YFe3 [R-3m] | r2SCANh | unit cell volume (hexagonal axes, 36 atoms) 583.9 Å³
Sr2AlS3 [P2/c] | DFT (r2SCAN) | unit-cell volume (Z = 2) 307.1 Å³
Zn₈S₆TeSe [Pm] | DFT (PBEsol) | volume of the unit cell 328.9 Å³ | number of formula units Z 1
Ca(OH)2 [P-3m1] | PET-OMATPES (a learned potential that was trained on r2SCAN), at its own relaxed structure and not DFT's | cell volume (Z = 1) 53.45 Å³
Ba₃Cu₂O₄Cl₂ [Pmma] | r2SCAN+U | unit cell volume (22 atoms) 418.7 Å³
InTiO₂(AsO₄) [P1̄] | DFT (r2SCAN) | cell volume V 229.0 Å³ | number of formula units Z 2
Sc4AlSn [P-6m2] | DFT (PBE) | unit cell volume 132.6 Å³ | number of atoms in the cell 6
Nb₂Mo [P3̄m1] | PET-MAD-S 1.6 (machine-learned potential) | unit cell volume (3 atoms) 51.91 Å³ | volume per atom 17.30 Å³